{"compound": "LiCuGa2Se4", "space_group": "#121", "method": "PET-MAD-S 1.6 (machine-learned potential)", "unit cell volume [Å³]": 358.0, "number of formula units Z": 2}
{"compound": "Ga2TeSe", "space_group": "#160", "method": "PBE+D3(BJ)", "unit cell volume (hexagonal axes) [Å³]": 325.9, "number of formula units Z": 3, "volume per atom [Å³]": 27.16}
{"compound": "Ba3ZrTi2Se9", "space_group": "#99", "method": "SevenNet-l3i5 (machine-learned potential)", "unit cell volume [Å³]": 415.7, "number of formula units Z": 1}
{"compound": "Sn3Ge7", "space_group": "#160", "method": "LDA", "unit cell volume (hexagonal axes, 30 atoms) [Å³]": 754.7}
{"compound": "LaBi2O4I", "space_group": "#123", "method": "r2SCAN", "unit cell volume [Å³]": 157.3, "number of atoms in the cell": 8, "volume per atom [Å³]": 19.66}
{"compound": "Li2MgSnS4", "space_group": "Pna21", "method": "r2SCAN", "unit cell volume (32 atoms) [Å³]": 712.6}
{"compound": "ScIr4Ga3", "space_group": "#229", "method": "r2SCAN", "unit cell volume (16 atoms) [Å³]": 230.1, "volume per atom [Å³]": 14.38}
{"compound": "Zr4SnSi3", "space_group": "#11", "method": "r2SCAN", "unit cell volume [Å³]": 304.5, "number of formula units Z": 2, "volume per atom [Å³]": 19.03}
{"compound": "tetragonal BaTiO3", "space_group": "P4mm", "method": "MACE-MPA-0 (machine-learned potential)", "unit cell volume (5 atoms) [Å³]": 67.18}
{"compound": "rock-salt ZnO", "method": "r2SCANh", "unit cell volume (Z = 4) [Å³]": 77.04}
{"compound": "LiNbO3", "space_group": "C2/m", "method": "SevenNet-l3i5+D3(BJ) (machine-learned potential)", "unit cell volume [Å³]": 239.7, "number of atoms in the cell": 20, "volume per atom [Å³]": 11.99}
{"compound": "WMo3N4", "space_group": "#10", "method": "PET-OMat-S (machine-learned potential)", "unit cell volume [Å³]": 80.66, "number of formula units Z": 1, "volume per atom [Å³]": 10.08}
{"compound": "Sc5SbAs4", "space_group": "#71", "method": "r2SCAN", "unit cell volume (20 atoms) [Å³]": 429.8}
{"compound": "Ca2La2Rh", "space_group": "P4/mmm", "method": "PBEsol", "unit cell volume (5 atoms) [Å³]": 175.1}
{"compound": "In4Sb3P", "space_group": "#25", "method": "r2SCAN+rVV10", "unit cell volume [Å³]": 257.7, "number of formula units Z": 1}
{"compound": "MgTiGa2", "space_group": "#123", "method": "r2SCAN", "unit cell volume [Å³]": 64.72, "number of formula units Z": 1}
{"compound": "TaMo3C2N2", "space_group": "#187", "method": "r2SCAN", "unit cell volume [Å³]": 83.24, "number of formula units Z": 1}
{"compound": "Se", "space_group": "#152", "method": "revPBE+D3(BJ)", "unit cell volume (3 atoms) [Å³]": 69.76}
{"compound": "MnIrO4", "space_group": "#26", "method": "rVV10", "unit cell volume (12 atoms) [Å³]": 137.4}
{"compound": "SrRh3O6", "space_group": "#12", "method": "r2SCAN", "unit cell volume [Å³]": 1387, "number of formula units Z": 10, "volume per atom [Å³]": 13.87}
{"compound": "Sc4AsS3", "space_group": "#166", "method": "r2SCAN", "unit cell volume (hexagonal axes) [Å³]": 441.1, "number of atoms in the cell": 24}
{"compound": "CuSn2", "space_group": "#225", "method": "SOGGA", "unit cell volume (12 atoms) [Å³]": 256.3, "volume per atom [Å³]": 21.36}
{"compound": "MnAlZrO5", "space_group": "#14", "method": "r2SCAN+U", "unit cell volume (32 atoms) [Å³]": 324.8, "volume per atom [Å³]": 10.15}
{"compound": "HgInPS", "space_group": "#8", "method": "HSE06", "unit cell volume [Å³]": 206.5, "number of formula units Z": 2}